Within PBEsol+DMFT, Co4AgNi in P-6m2, no. 187 is found to have an electronic heat capacity coefficient γ of 82.98 mJ/(mol K²).